Calculated properties

Calculations on orthorhombic La₃RuGe₂ (space group Pnma) with r2SCAN yield a La-5d N(EF) per eV per La atom of 0.46, a La-4f N(EF) per eV per La atom of 0.071, a Ru-4d N(EF) per eV per Ru atom of 0.75, a Ge-4s N(EF) per eV per Ge atom of 0.010 and a Ge-4p N(EF) per eV per Ge atom of 0.45.
Calculations on rhombohedral RaHfAs₂ (space group R3̄m) with r2SCAN+rVV10 yield a ΔEf of -1.17 eV atom⁻¹.
With r2SCAN, we obtain for tetragonal NiAuGa₄ (space group P4/mmm) an EFG tensor eigenvalue Vzz for Ni of 0.75 ×10²¹ V/m², a (Vxx − Vyy)/Vzz at the Ni site of 0.00, a Ni quadrupolar coupling constant CQ (absolute value) of 2.95 MHz, a highest NQR transition frequency for Ni of 1.48 MHz, an EFG tensor eigenvalue Vzz for Ga of -4.68 ×10²¹ V/m² and a (Vxx − Vyy)/Vzz at the Ga site of 0.92.
Calculations on triclinic Cr₈O₂₁ (space group P1) with r2SCAN+U yield a magnetization M of 0.00 μB/atom.
Calculations on tetragonal Sr₂CaMg (space group I4/mmm) with r2SCAN yield a bulk modulus B of 16 GPa.
Calculations on rhombohedral MnTiF₆·6H₂O (space group R3̄) with r2SCAN+U+rVV10 shifted to the HSE06 gap yield a direct absorption onset at α = 1 μm⁻¹ of 3.19 eV, a calculated absorption onset relative to the band gap of 0.01 eV, a direct absorption onset at α = 10 μm⁻¹ of 7.30 eV, an absorption coefficient at 589 nm from direct transitions of 0.00 per μm and an ideal solar conversion efficiency of a 0.5 micron thick PV cell without phonon-assisted absorption of 0.8 %.
Calculations on Cd(0001) in contact with LaScO₃(100) with r2SCAN+rVV10 with HSE06 band edges yield a φBn of 2.25 eV.
Calculations on Ru-99 Moessbauer spectrometry of monoclinic FeRuSb₄ (space group P2/m) with r2SCAN yield a Ru Mössbauer isomer shift with respect to ruthenium metal of -0.57 mm/s, a Mössbauer quadrupole coupling of ruthenium of 1.01 mm/s, an EFG tensor eigenvalue Vzz for Ru of 13.1 ×10²¹ V/m² and a (Vxx − Vyy)/Vzz at the Ru site of 0.76.